DFT results

## rhombohedral CdZnSeTe [R3m, #160]
Stillinger-Weber (force field) results
volume of the conventional unit cell (hexagonal axes, 12 atoms): 336.8 Å³
volume per atom: 28.06 Å³

## Bi4Se3S3 [Pmc21]
r2SCAN+rVV10 results
volume of the conventional unit cell (20 atoms): 532.8 Å³

## tetragonal Pb2ZrNbO6 [P4/mmm, #123]
MACE-MPA-0 (machine-learned potential) results
volume of the conventional unit cell: 143.7 Å³
number of atoms in the cell: 10

## cubic vacancy-ordered double perovskite Rb2TeI6
GGA-PBE results
volume of the conventional unit cell (Z = 4): 1699 Å³
volume per atom: 47.19 Å³

## trigonal Ga2AlSbAs2 [P3m1, #156]
GGA-PBEsol results
volume of the conventional unit cell: 148.1 Å³
number of formula units Z: 1

## GaAl3P3Sb [Cm]
optB88-vdW results
volume of the conventional unit cell: 367.0 Å³
number of formula units Z: 2

## tetragonal ZrPtCu2 [P4/mmm, #123]
GGA-PBEsol results
volume of the conventional unit cell (Z = 1): 59.94 Å³
volume per atom: 14.99 Å³

## tetragonal LaBC [I4mm, #107]
r²SCAN results
volume of the conventional unit cell (6 atoms): 114.1 Å³

## rhombohedral CdO [R3m, #160]
GGA-PBEsol results
volume of the conventional unit cell (hexagonal axes, Z = 9): 292.5 Å³
volume per atom: 16.25 Å³

## rhombohedral TeSe3 [R-3c, #167]
r2SCAN+D4 results
volume of the conventional unit cell (hexagonal axes, Z = 6): 590.8 Å³

## Mg2Tl3As3 [P4mm]
GGA-PBEsol results
volume of the conventional unit cell: 183.2 Å³
number of formula units Z: 1
volume per atom: 22.90 Å³

## orthorhombic Er6InGa2 [Immm, #71]
r²SCAN results
volume of the conventional unit cell: 947.5 Å³
number of atoms in the cell: 36
volume per atom: 26.32 Å³

## orthorhombic MgZn7O8 [Amm2, #38]
r²SCAN results
volume of the conventional unit cell: 377.5 Å³
number of atoms in the cell: 32

## hexagonal MnMoN2 [P63/mmc, #194]
GGA-PBEsol results
remark: not the ground state
volume of the conventional unit cell (Z = 2): 72.77 Å³
volume per atom: 9.096 Å³

## monoclinic Co4SiP3 [Pm, #6]
r²SCAN results
volume of the conventional unit cell: 90.08 Å³
number of formula units Z: 1

## orthorhombic SrAu2Ga2 [Pmmn, #59]
r²SCAN results
volume of the conventional unit cell: 216.8 Å³
number of formula units Z: 2

## monoclinic BaAs2 [C2/c, #15]
PET-OMat-S (machine-learned potential) results
volume of the conventional unit cell (Z = 4): 357.1 Å³

## trigonal Ir3CuGa6 [P3m1, #156]
r²SCAN results
volume of the conventional unit cell: 156.3 Å³
number of atoms in the cell: 10
volume per atom: 15.63 Å³

## orthorhombic Pb2BiTaO6 [Pmna, #53]
vdW-DF-C09 results
volume of the conventional unit cell (Z = 2): 304.9 Å³
volume per atom: 15.24 Å³

## tetragonal Ca2HgCdS4 [I-42m, #121]
r2SCAN+rVV10 results
volume of the conventional unit cell (16 atoms): 446.4 Å³

## Heusler MnPd2In
HSE06 results
volume of the conventional unit cell: 264.4 Å³
number of atoms in the cell: 16

## Ti4CN2 [Cmcm]
r²SCAN results
volume of the conventional unit cell: 296.2 Å³
number of atoms in the cell: 28

## zinc-blende BP [F-43m, #216]
GFN1-xTB (tight binding) results
volume of the conventional unit cell (8 atoms): 95.75 Å³
volume per atom: 11.97 Å³

## rhombohedral LiIrBi2O6 [R3, #146]
TM results
volume of the conventional unit cell (hexagonal axes, Z = 3): 369.3 Å³